Simulation summary

crystal & space group & theory & result \\
\hline
orthorhombic Ca2MgCu2 & #71 & r2SCAN & cell volume 228.9 Å³; number of formula units Z 2 \\
LiLa2NbO6 & P21/c & r2SCAN & unit cell volume 258.1 Å³; number of atoms in the cell 20; volume per atom 12.90 Å³ \\
NbGeAs & P4/nmm & rSCAN & cell volume V (Z = 2) 101.8 Å³; volume per atom 16.97 Å³ \\
tetragonal Ba2Y2Ge2O & #139 & MACE-MPA-0+D3(BJ) (machine-learned potential) & conventional cell volume 375.4 Å³; number of atoms in the cell 14; volume per atom 26.81 Å³ \\
tetragonal WSi2 & - & MACE-MPA-0 (machine-learned potential) & volume of the unit cell 81.07 Å³; number of atoms in the cell 6; volume per atom 13.51 Å³ \\
hexagonal ZnSi2CN2 & #186 & r²SCAN+rVV10 & cell volume (36 atoms) 369.4 Å³ \\
LiAgIn2Te4 & I-4 & LDA & volume of the unit cell (16 atoms) 500.9 Å³ \\
orthorhombic Nb2Mo3Si10 & #69 & r2SCAN & cell volume V 831.7 Å³; number of atoms in the cell 60 \\
tetragonal HfGeTiSiO8 & #119 & PET-MAD-S 1.6 (machine-learned potential) & unit-cell volume 260.0 Å³; number of formula units Z 2 \\
orthorhombic SnSiO4 & #65 & WC & volume of the unit cell 121.8 Å³; number of atoms in the cell 12 \\
rhombohedral PtNi3S6 & #146 & HSE06 & unit-cell volume (hexagonal axes, 30 atoms) 459.5 Å³; volume per atom 15.32 Å³ \\
orthorhombic BaSiN2 & #64 & HSE06 & unit cell volume (Z = 8) 484.6 Å³ \\
HgTe & F-43m & Stillinger-Weber (force field) & cell volume 269.6 Å³; number of formula units Z 4 \\
orthorhombic Ba2Ge & #62 & HSE06 & cell volume V 472.0 Å³; number of atoms in the cell 12; volume per atom 39.33 Å³ \\
Ta & Im-3m & r2SCAN & unit cell volume 36.37 Å³; number of atoms in the cell 2 \\
cubic YScZnIn & #215 & PBEsol & unit cell volume (16 atoms) 348.9 Å³ \\
monoclinic Ag2HgSiSeS3 & #8 & HSE06 & cell volume (16 atoms) 374.2 Å³ \\
monoclinic CaFeOS & #4 & PBEsol & unit cell volume 132.8 Å³; number of atoms in the cell 8 \\
orthorhombic Hf3SnC & #63 & r²SCAN+rVV10 & cell volume V 360.0 Å³; number of formula units Z 4 \\
monoclinic AgIBr4 & #15 & r²SCAN+rVV10 & unit cell volume 783.6 Å³; number of atoms in the cell 24 \\
rhombohedral NiPd3Te6 & #160 & PBEsol & conventional cell volume (hexagonal axes) 674.3 Å³; number of atoms in the cell 30 \\
HfGe3O8 & P-42m & r2SCAN & volume of the conventional unit cell (Z = 1) 121.2 Å³ \\
cubic GaN & - & PBEsol & volume of the conventional unit cell 90.92 Å³; number of formula units Z 4; volume per atom 11.37 Å³ \\
rhombohedral LiAlO2 & #166 & PBEsol+U+D3 & unit cell volume (hexagonal axes) 116.7 Å³; number of atoms in the cell 12; volume per atom 9.726 Å³ \\